Computed values

RuW3Ni2Co2Al8 (Fmmm); r2SCAN+rVV10; volume of the conventional unit cell (64 atoms): 834.6 Å³
cubic BaSnO3 (Pm-3m); optB88-vdW (remark: doubtful); volume of the conventional unit cell (Z = 1): 72.60 Å³
Na2MgCoF6 (P4/mmm); PBE+U; volume of the conventional unit cell: 127.3 Å³; number of formula units Z: 1
SrPdCoAl5 (Imm2); PET-OMat-S (machine-learned potential); volume of the conventional unit cell (Z = 2): 296.0 Å³
Os4Au5 (I4/mmm); PET-OMat-S (machine-learned potential); volume of the conventional unit cell (18 atoms): 294.1 Å³
K2ThCl6 (I4/mmm); r2SCAN+rVV10; volume of the conventional unit cell (Z = 4): 1188 Å³
Mg6PdBi3 (P2_1/m); r2SCAN+rVV10; volume of the conventional unit cell (Z = 2): 513.8 Å³
Ta5Cr2 (C2/m); r2SCAN+rVV10; volume of the conventional unit cell: 224.5 Å³; number of formula units Z: 2
ZrGe2SiSe8 (C2/m); DFT (LDA); volume of the conventional unit cell (Z = 2): 526.3 Å³
ZrSnP2I2 (Pm); rev-vdW-DF2; volume of the conventional unit cell: 180.0 Å³; number of formula units Z: 1; volume per atom: 29.99 Å³
α′-Ag3In (Pm-3m); DFT-PBE; volume of the conventional unit cell (Z = 1): 75.77 Å³; volume per atom: 18.94 Å³
RuCoPtSi6 (Imm2); CHGNet 0.3.0 (machine-learned potential) (remark: doubtful: it relaxed to a cell whose proportions differ from the given one's by over 8%); volume of the conventional unit cell: 259.6 Å³; number of formula units Z: 2
Cu3Mg2CdSb4 (P-42m); RPBE; volume of the conventional unit cell: 267.2 Å³; number of atoms in the cell: 10; volume per atom: 26.72 Å³
Hf2Si4C5 (R-3m); rVV10; volume of the conventional unit cell (hexagonal axes, Z = 3): 395.0 Å³; volume per atom: 11.97 Å³
K2PtF6 (P-3m1); DFT-PBE; volume of the conventional unit cell (9 atoms): 143.5 Å³; volume per atom: 15.94 Å³
wurtzite SiGe; Tersoff (force field); volume of the conventional unit cell: 85.09 Å³; number of atoms in the cell: 4
Hf2VCN2 (Immm); PET-MAD-S 1.6 (machine-learned potential); volume of the conventional unit cell (Z = 2): 131.9 Å³
LiMgPdSn (F-43m); DFT (LDA); volume of the conventional unit cell (Z = 4): 256.4 Å³
MnS2 (Pa-3); MACE-MPA-0 (machine-learned potential); volume of the conventional unit cell (12 atoms): 164.2 Å³
CePO4 (P2_1/c); revTPSS; volume of the conventional unit cell (24 atoms): 302.2 Å³
La4PtS7 (C2/m); DFT-r2SCAN; volume of the conventional unit cell: 599.0 Å³; number of atoms in the cell: 24
LiZn2GaSe4 (I-42m); DFT-r2SCAN; volume of the conventional unit cell: 366.9 Å³; number of atoms in the cell: 16; volume per atom: 22.93 Å³
Sn2NO (R-3m); DFT-PBEsol; volume of the conventional unit cell (hexagonal axes): 180.5 Å³; number of formula units Z: 3
SrGeO4H2 (I-42d); DFT-HSE06; volume of the conventional unit cell (Z = 4): 362.9 Å³